First-principles data

cubic ScAlF6 (space group Fm-3m) by DFT-r2SCAN → distance to the next valence band 0.00 eV
monoclinic Mg2TaNi3Sb3 (space group Cc) by DFT-r2SCAN → distance to the next valence band 0.00 eV
orthorhombic Ag2GeO3 (space group P212121) by DFT-r2SCAN → distance to the next valence band 0.03 eV
trigonal BaScHO2 (space group P3221) by DFT-r2SCAN → distance to the next valence band 0.32 eV
triclinic C15H13N3O2S (space group P-1) by r²SCAN+rVV10 → distance to the next valence band 0.21 eV
monoclinic C11H13N5 (space group C2/c) by r²SCAN+rVV10 → distance to the next valence band 0.00 eV
trigonal RbKCd2P2 (space group P-3m1) by r²SCAN+rVV10 → distance to the next valence band 0.00 eV
tetragonal RaZn2As2 (space group I4/mmm) by DFT-r2SCAN → distance to the next valence band 0.10 eV
monoclinic RbTlGeOSe2 (space group C2/m) by r²SCAN+rVV10 → distance to the next valence band 0.01 eV
cubic MoSAt (space group F-43m) by r²SCAN+rVV10 → distance to the next valence band 0.00 eV
orthorhombic CsCaGaS3 (space group Cmcm) by r²SCAN+rVV10 → distance to the next valence band 0.00 eV
triclinic C3H3N3S3 (space group P-1) by r²SCAN+rVV10 → distance to the next valence band 0.11 eV
AsSe2 (space group P21) by r²SCAN+rVV10 → distance to the next valence band 0.01 eV
trigonal BaGeTeO6 (space group P-31c) by DFT-r2SCAN → distance to the next valence band 0.00 eV
monoclinic KNaSe5 (space group Cm) by r²SCAN+rVV10 → distance to the next valence band 1.01 eV
triclinic C15H15FN4O4 (space group P-1) by r²SCAN+rVV10 → distance to the next valence band 0.01 eV